Calculated properties

When a Ta_Y center in yttrium aluminum garnet (YAG) is calculated with DD-RSH-CAM, the PL FWHM (300 K, hole capture, initial charge +1) is 0.72 eV. We ran r²SCAN with HSE06 band edges on a v_O center in ordered Hf0.25Zr0.75O2 (P1) (site 1a at 0.34 0.36 0.4) (remark: further charges may be stable) and found that its PL FWHM (300 K, hole capture, initial charge +1) is 0.60 eV. When a Nb_Cu center in CuNbO3 (C2/m) (site 4g at 0 0.15 0) is calculated with r²SCAN with HSE06 band edges (remark: further charges may be stable), the PL FWHM (300 K, hole capture, initial charge +2) is 0.39 eV. When a K_Ba center in Ba2SrWO6 (R-3) is calculated with r²SCAN with HSE06 band edges, the emission bandwidth at room temperature for electron capture by a center of charge 0 is 0.77 eV. We ran r²SCAN with HSE06 band edges on a Cl_O center in zircon-type yttrium arsenate (remark: further charges may be stable) and found that its PL FWHM (300 K, hole capture, initial charge -1) is 0.72 eV. When a H_i center in B-niobium pentoxide is calculated with r²SCAN with HSE06 band edges (remark: further charges may be stable), the PL FWHM (300 K, hole capture, initial charge 0) is 0.57 eV. When a v_O center in orthorhombic calcium zirconate (site 4c at 0.46 0.25 0.61) is calculated with HSE06 hybrid DFT (remark: further charges may be stable), the PL FWHM (300 K, hole capture, initial charge +1) is 0.64 eV. We ran r²SCAN with HSE06 band edges on a Sn_Mg center in stannite copper magnesium tin sulfide (remark: further charges may be stable) and found that its PL FWHM (300 K, hole capture, initial charge 0) is 0.29 eV. When a v_F center in Zr(PO4)F (C2/c) is calculated with r²SCAN with HSE06 band edges (remark: further charges may be stable), the PL FWHM (300 K, hole capture, initial charge 0) is 0.87 eV. We ran r²SCAN with HSE06 band edges on a v_O center in scheelite-type potassium periodate (remark: further charges may be stable) and found that its emission bandwidth at room temperature for electron capture by a center of charge +1 is 0.49 eV. We ran r²SCAN with HSE06 band edges on a Ba_Rb center in RbNa2TmF6 (R3) (remark: further charges may be stable) and found that its PL FWHM (300 K, hole capture, initial charge 0) is 0.80 eV. When a Be_Al center in YMgAlSe4 (Imma) is calculated with r²SCAN+rVV10 with HSE06 band edges, the emission bandwidth at room temperature for electron capture by a center of charge 0 is 0.38 eV. We ran r²SCAN with HSE06 band edges on a Br_Se center in chalcopyrite CuBSe2 and found that its PL FWHM (300 K, hole capture, initial charge 0) is 0.26 eV. We ran r²SCAN+rVV10 with HSE06 band edges on Al on Be's site in alpha-BeCl2 (Ibam) and found that its PL FWHM (300 K, hole capture, initial charge 0) is 0.73 eV. When a v_O center in Ba3Al4O9 (P-1) (site 2i at 0.04 0.79 0.37) is calculated with r²SCAN with HSE06 band edges (remark: further charges may be stable), the PL FWHM (300 K, hole capture, initial charge +1) is 0.90 eV. We ran r²SCAN with HSE06 band edges on Si vacancy in Y3CuSiS7 (P63) (remark: further charges may be stable) and found that its PL FWHM (300 K, hole capture, initial charge -4) is 0.24 eV. When a Sb_Ge center in GeSi2O6 (C2/c) is calculated with r²SCAN with HSE06 band edges, the PL FWHM (300 K, hole capture, initial charge 0) is 0.84 eV. When a v_As center in ordered Ga0.25Al0.75As (P-43m) is calculated with r²SCAN with HSE06 band edges (remark: further charges may be stable), the PL FWHM (300 K, hole capture, initial charge -1) is 0.35 eV. We ran HSE06 hybrid DFT on a Si_Mg center in Cu2MgSiSe4 (Pmn21) and found that its emission bandwidth at room temperature for electron capture by a center of charge +1 is 0.37 eV. When a Sr_In center in strontium indium sulfide (SrIn2S4) (Fddd) (site 32h at 0.09 0 0.95) is calculated with r²SCAN+rVV10 with HSE06 band edges (remark: further charges may be stable), the emission bandwidth at room temperature for electron capture by a center of charge 0 is 0.47 eV. When a Pd_Ge center in zinc-blende Ge0.5Si0.5 (F-43m) is calculated with r²SCAN with HSE06 band edges (remark: further charges may be stable), the PL FWHM (300 K, hole capture, initial charge -1) is 0.22 eV. We ran r²SCAN with HSE06 band edges on a v_Si center in CaZrSi2O7 (C2) and found that its emission bandwidth at room temperature for electron capture by a center of charge -3 is 0.79 eV. We ran HSE06 hybrid DFT on Zn on Si's site in orthorhombic ZnSiN2 (Pna21) and found that its emission bandwidth at room temperature for electron capture by a center of charge -1 is 0.51 eV. When a Sb_Se center in CsSnSe3 (P-1) (site 2i at 0.19 0.62 0.61) is calculated with r²SCAN+rVV10 with HSE06 band edges, the PL FWHM (300 K, hole capture, initial charge -1) is 0.31 eV.